Simulation summary

Tl3NbS4 in I-43m / r2SCAN shifted to the HSE06 gap + spin-orbit coupling / zero-frequency electronic refractive index 2.68 / electronic part of the relative permittivity (ε_el) 7.20 / index of refraction n for 589 nm light 2.94 / Abbe number 7.6 / threshold energy for direct absorption of 1 per micrometer 2.99 eV / calculated absorption onset relative to the band gap 0.28 eV
Ba2Cu2NpS5 in C2/m / r2SCAN shifted to the HSE06 gap / zero-frequency electronic refractive index 2.56 / electronic part of the relative permittivity (ε_el) 6.56 / index of refraction n for 589 nm light 2.98 / optical birefringence (λ → ∞) 0.246 / birefringence Δn at 589 nm 0.527 / threshold energy for direct absorption of 1 per micrometer 1.94 eV
FrMnBr₃ in #194 / r2SCAN+U+rVV10 shifted to the HSE06 gap / zero-frequency electronic refractive index 1.86 / electronic part of the relative permittivity (ε_el) 3.44 / index of refraction n for 589 nm light 1.89 / optical birefringence (λ → ∞) 0.018 / birefringence Δn at 589 nm 0.020 / Abbe number 32
NaTlCaBr₄ in #74 / r2SCAN+rVV10 shifted to the HSE06 gap / zero-frequency electronic refractive index 1.84 / electronic part of the relative permittivity (ε_el) 3.40 / index of refraction n for 589 nm light 1.90 / optical birefringence (λ → ∞) 0.016 / birefringence Δn at 589 nm 0.019 / Abbe number 23
C₁₀H₁₆Cl₄CuN₂ in #1 / r2SCAN+rVV10 shifted to the HSE06 gap / zero-frequency electronic refractive index 1.68 / electronic part of the relative permittivity (ε_el) 2.84 / index of refraction n for 589 nm light 1.72 / optical birefringence (λ → ∞) 0.025 / birefringence Δn at 589 nm 0.028 / Abbe number 23
SrCdAsF in #129 / r2SCAN shifted to the HSE06 gap / zero-frequency electronic refractive index 2.78 / electronic part of the relative permittivity (ε_el) 7.73 / index of refraction n for 589 nm light 3.19 / optical birefringence (λ → ∞) 0.178 / birefringence Δn at 589 nm 0.354 / threshold energy for direct absorption of 1 per micrometer 1.66 eV
Na₂CoO₃ in #12 / r2SCAN+U shifted to the HSE06 gap / zero-frequency electronic refractive index 2.32 / electronic part of the relative permittivity (ε_el) 5.36 / index of refraction n for 589 nm light 2.53 / optical birefringence (λ → ∞) 0.324 / birefringence Δn at 589 nm 0.427 / Abbe number 7.0
Y₃RuO₇ in #20 / r2SCAN shifted to the HSE06 gap / zero-frequency electronic refractive index 2.25 / electronic part of the relative permittivity (ε_el) 5.06 / index of refraction n for 589 nm light 2.41 / optical birefringence (λ → ∞) 0.058 / birefringence Δn at 589 nm 0.061 / threshold energy for direct absorption of 1 per micrometer 2.59 eV
RbPu2SbS8 in Cm / r2SCAN+rVV10 shifted to the HSE06 gap / zero-frequency electronic refractive index 2.68 / electronic part of the relative permittivity (ε_el) 7.16 / index of refraction n for 589 nm light 2.95 / optical birefringence (λ → ∞) 0.460 / birefringence Δn at 589 nm 0.704 / threshold energy for direct absorption of 1 per micrometer 1.61 eV
Rb2LiDyBr6 in Fm-3m / r2SCAN+rVV10 shifted to the HSE06 gap (remark: 4f levels left out) / zero-frequency electronic refractive index 1.78 / electronic part of the relative permittivity (ε_el) 3.18 / index of refraction n for 589 nm light 1.82 / Abbe number 32 / threshold energy for direct absorption of 1 per micrometer 5.52 eV / calculated absorption onset relative to the band gap 0.16 eV
TlSnCl₃ in #148 / r2SCAN+rVV10 shifted to the HSE06 gap / zero-frequency electronic refractive index 2.02 / electronic part of the relative permittivity (ε_el) 4.10 / index of refraction n for 589 nm light 2.10 / optical birefringence (λ → ∞) 0.005 / birefringence Δn at 589 nm 0.003 / Abbe number 19
PbSnPoSe in #160 / r2SCAN+rVV10 shifted to the HSE06 gap / zero-frequency electronic refractive index 5.68 / electronic part of the relative permittivity (ε_el) 32.2 / index of refraction n for 589 nm light 5.80 / optical birefringence (λ → ∞) 0.126 / birefringence Δn at 589 nm 0.477 / threshold energy for direct absorption of 1 per micrometer 0.44 eV
C13H12N4O4 in P21 / r2SCAN+rVV10 shifted to the HSE06 gap / zero-frequency electronic refractive index 1.88 / electronic part of the relative permittivity (ε_el) 3.55 / index of refraction n for 589 nm light 2.01 / optical birefringence (λ → ∞) 0.454 / birefringence Δn at 589 nm 0.602 / Abbe number 7.0
C₄H₇BrINS₂ in #9 / r2SCAN+rVV10 shifted to the HSE06 gap / zero-frequency electronic refractive index 2.03 / electronic part of the relative permittivity (ε_el) 4.12 / index of refraction n for 589 nm light 2.13 / optical birefringence (λ → ∞) 0.293 / birefringence Δn at 589 nm 0.380 / Abbe number 13
NaLiPuO₃ in #11 / r2SCAN shifted to the HSE06 gap / zero-frequency electronic refractive index 1.97 / electronic part of the relative permittivity (ε_el) 3.87 / index of refraction n for 589 nm light 2.07 / optical birefringence (λ → ∞) 0.307 / birefringence Δn at 589 nm 0.426 / Abbe number 8.3
Bi₂ScGaO₆ in #14 / r2SCAN shifted to the HSE06 gap + spin-orbit coupling / zero-frequency electronic refractive index 2.48 / electronic part of the relative permittivity (ε_el) 6.16 / index of refraction n for 589 nm light 2.62 / optical birefringence (λ → ∞) 0.056 / birefringence Δn at 589 nm 0.066 / Abbe number 14